DFT results

[r2SCAN+rVV10] tin(IV) sulfide (SnS2) in R-3m: electron density-of-states effective mass = 1.5 m_e, 300 K effective density of conduction-band states NC = 4.6e+19 per cm³, CB1–CB2 separation = 3.22 eV, hole effective mass = 0.97 m_e, m*_DOS,h = 7.6 m_e, effective density of states in the valence band at 300 K = 5.3e+20 per cm³